With r2SCAN meta-GGA, we obtain for CoNiGe4 (R-3m) a unit cell volume (hexagonal axes, Z = 3) of 267.6 Å³.

Calculations on Al<sub>2</sub>VLa (P-1) with r2SCAN meta-GGA yield a unit cell volume of 1646 Å³, a number of atoms in the cell of 80 and a volume per atom of 20.58 Å³.

With Tersoff (force field), we obtain for wurtzite SiGe a unit cell volume of 85.09 Å³, a number of formula units Z of 2 and a volume per atom of 21.27 Å³.

With r2SCAN meta-GGA, we obtain for β-SrCN<sub>2</sub> a unit cell volume (hexagonal axes, Z = 3) of 206.3 Å³.

Calculations on fct PtCo with DFT (PBEsol) yield a unit cell volume of 25.83 Å³ and a number of formula units Z of 1.

With r2SCAN meta-GGA, we obtain for ScYCSe (P-6m2) a unit cell volume (Z = 2) of 146.7 Å³ and a volume per atom of 18.34 Å³.

With PET-OMat-S (machine-learned potential), we obtain for NbRuSi (I4mm) a unit cell volume of 87.95 Å³, a number of atoms in the cell of 6 and a volume per atom of 14.66 Å³.

Calculations on RhTi<sub>2</sub> (I4/mmm) with r2SCAN meta-GGA yield a unit cell volume (6 atoms) of 91.45 Å³.

Calculations on Suzuki-type MgLi<sub>6</sub>Cl<sub>8</sub> (Fm-3m) with DFT (PBE) yield a unit cell volume of 1127 Å³ and a number of formula units Z of 4.

Calculations on V2TaNbO8 (C222) with DFT (PBE) yield a unit cell volume of 299.0 Å³ and a number of atoms in the cell of 24.

Calculations on InLiSb (P-3m1) with PBEsol+D3(BJ) yield a unit cell volume of 155.2 Å³ and a number of formula units Z of 2.

With PET-MAD-S 1.6 (machine-learned potential), we obtain for In4SnSe4 (Pa-3) a unit cell volume (72 atoms) of 2151 Å³ and a volume per atom of 29.87 Å³.

With PBE0, we obtain for LaAu (Pnma) a unit cell volume (Z = 4) of 223.1 Å³.

Calculations on Na4CaIn2 (C2/m) with r2SCAN meta-GGA yield a unit cell volume (Z = 2) of 409.9 Å³.

Calculations on Ge3Sn5 (Fmm2) with PET-MAD-S 1.6 (machine-learned potential) yield a unit cell volume of 979.8 Å³ and a number of atoms in the cell of 32.

Calculations on cubic GeTe (Fm-3m) with revPBE0 yield a unit cell volume of 213.2 Å³ and a number of formula units Z of 4.